Calculated properties

formula  symmetry  theory  result
Mo2VTa  C2/m, monoclinic  r²SCAN+D3(BJ)-ATM+SOC  unit-cell volume 123.8 Å³; number of formula units Z 2
AlZr6O  R-3, rhombohedral  r2SCAN  unit-cell volume (hexagonal axes, 24 atoms) 475.4 Å³
spinel Mg2SiO4  -  PBEsol  unit-cell volume (56 atoms) 531.1 Å³
Mo6B2Ge  P312  LDA  unit-cell volume (Z = 1) 130.3 Å³